ZrCu2Zn3 (P63/mmc) by r²SCAN -> 400–700 nm absorption cross section per volume of a sphere in water in the small-particle limit 16 μm²/μm³, 700–1350 nm absorption cross section per volume of a sphere in water in the small-particle limit 4.5 μm²/μm³
TaNiSi (F-43m) by HSE06 -> incompressibility 205 GPa
zinc cadmium selenide (ZnCd2Se3) (P3m1, trigonal), -3% uniaxial strain along [0001], other dimensions held by PET-OMAD-S (machine-learned potential) -> wavenumber of the lowest-lying optical phonon at the Brillouin zone centre (negative if imaginary) 20.56 cm-1
copper tin tungsten selenide (Cu6SnWSe8) (F-43m, cubic) by r²SCAN -> electron band mass 0.14 m_0
intermetallic Sr3Pd2Ag4 (C2/m, monoclinic) by r²SCAN -> 400–700 nm absorption cross section per volume of a sphere in water in the small-particle limit 28 μm²/μm³, 700–1350 nm absorption cross section per volume of a sphere in water in the small-particle limit 8.7 μm²/μm³
simple cubic tin by r²SCAN -> shear modulus 16.2 GPa, modulus of elasticity in tension 44.0 GPa, Poisson ratio (ν) 0.36, mass per unit volume 6.91 g/cm³, hydrostatic bulk modulus 53.4 GPa, elastic anisotropy (universal index) 8.7 [lab value: Sn (I41/amd): Young's modulus = 49.9 GPa (cast); Sn (beta (white tin), I41/amd): Poisson's ratio = 0.33; Sn (tetragonal, I41/amd): shear modulus = 18.4 GPa; Sn (white tin, I41/amd): density = 7.29 g/cm³ (288 K); Sn (β, I41/amd): bulk modulus = 58.2 GPa (293 K)]
Na3TeF (Pm-3m, cubic) by r²SCAN -> shear modulus 23.6 GPa, modulus of elasticity in tension 57.2 GPa, Poisson ratio (ν) 0.21, mass per unit volume 3.52 g/cm³, hydrostatic bulk modulus 33.0 GPa, elastic anisotropy (universal index) 0.01
SrHfSi3O9 (P-6c2, hexagonal), holes in the valence band by r2SCAN + SOC -> highest power factor normalised by the relaxation time at room temperature 13 ×10¹⁰ W/(m K² s), highest power factor normalised by the relaxation time at 600 K 23 ×10¹⁰ W/(m K² s), highest power factor normalised by the relaxation time at 900 K 27 ×10¹⁰ W/(m K² s)
MgCu2SiSe3Te(010) surface (Cm, monoclinic), 4.1 Å film by HISS -> surface electron affinity χ 3.35 eV
amorphous Ge31Si8Se61 by r2SCAN+D3 (remark: a learned potential made the glass) -> formation energy per atom -0.233 eV/atom
cesium cerium selenide (CsCe2Se6) (Immm, orthorhombic) by r2SCAN+rVV10 -> volume 30.7 Å³/atom
intermetallic Co3Ir (Pm-3m, cubic) by r²SCAN -> CIE L* 84, a* -2, colour coordinate b* 4, metric chroma C*ab 4
intermetallic Zr3CoAl3Sn2 (P-62m, hexagonal) by r²SCAN -> closest Co–Al contact distance 2.54 Å, closest Zr–Co contact distance 2.59 Å, closest Al–Sn contact distance 2.81 Å
intermetallic Ta4Mn3Ru (Pmmm, orthorhombic) by r²SCAN -> computed energy gap 0.00 eV
Sc5Rh2 (Ibam) by r²SCAN -> mean Bader atomic volume of scandium 13.1 Å^3, mean Bader atomic volume of rhodium 37.7 Å^3
cadmium mercury zinc sulfide (CdHgZn2S4) (P-42m, tetragonal) by Stillinger-Weber (force field) (remark: without LO-TO splitting) -> highest optical phonon frequency at Γ 445 cm-1
TaB2F8 (C2/m) by HSE06+D3(BJ) -> wavenumber of the lowest-lying optical phonon at the Brillouin zone centre (negative if imaginary) 56.72 cm-1
niobium molybdenum nitride (NbMoN2) (P-6m2, hexagonal) by r²SCAN -> total magnetic moment per atom 0.00 μB/atom
YCo2GeC (Cmcm) by r²SCAN -> elastic constant C44 61.2 GPa, elastic constant C55 115 GPa, elastic constant C66 78.8 GPa
InSb4F13 (I-4, tetragonal) by r²SCAN -> Vzz(In) -3.66 ×10²¹ V/m², EFG asymmetry (In) 0.00, magnitude of the In quadrupole coupling constant 68.3 MHz, highest In NQR frequency 11.4 MHz, Vzz(Sb) -37.0 ×10²¹ V/m², EFG asymmetry (Sb) 0.12
Al6(BO3)5F3 (P63/m) by r²SCAN -> hole effective mass in the ab plane 19 m_0, hole eff. mass (c direction) 2.9 m_0
cesium bismuth fluoride (Cs3BiF) (P21/c, monoclinic) by r2SCAN+rVV10 -> closest Cs–F contact distance 2.84 Å, NN Bi–Bi separation 3.10 Å
lithium calcium chloride (Li6CaCl8) (Fm-3m, cubic) by r²SCAN -> formation enthalpy -2.17 eV/atom
Pt3In on AlN(0001) by r2SCAN with HSE06 band edges (remark: this method failed its lab check) -> Schottky barrier to the conduction band 3.15 eV, Schottky barrier to the valence band 2.46 eV
palladium zinc fluoride (PdZnF6) (R-3, rhombohedral), (11-20)-oriented surface, 10.0 Å film by r2SCAN+D3(BJ) -> surface electron affinity χ 7.70 eV
intermetallic NiPtAl (P-62m, hexagonal) by r²SCAN -> total magnetic moment per atom 0.00 μB/atom
rhodium boride (Rh3B) (Cmcm, orthorhombic) by r²SCAN -> density of states at the Fermi level 0.96 per eV per atom
MnAu2(CN)8·8H2O (P-1) by r2SCAN+rVV10 -> elastic constant C11 19.5 GPa, elastic constant C12 11.6 GPa, elastic constant C13 15.5 GPa, elastic constant C22 23.4 GPa, elastic constant C23 16.6 GPa, elastic constant C33 66.9 GPa
Ti6Rh5Au (Immm) by r²SCAN -> electronic density of states N(EF) with SO coupling 0.90 per eV per atom
Zr8N5 (R-3m) by r²SCAN -> formation enthalpy -1.52 eV/atom
CaFe2Si2 (I4/mmm) by r²SCAN -> shear modulus 67.1 GPa, modulus of elasticity in tension 162 GPa, Poisson ratio (ν) 0.21, mass per unit volume 4.37 g/cm³, hydrostatic bulk modulus 93.5 GPa, elastic anisotropy (universal index) 0.25
calcium aluminum sulfide (CaAl4S7) (Pmn21, orthorhombic), Al antisite on the Ca site (Al_{Ca}) by r2SCAN with HSE06 band edges -> full width at half maximum of the emission band at room temperature for electron capture at charge +1 0.61 eV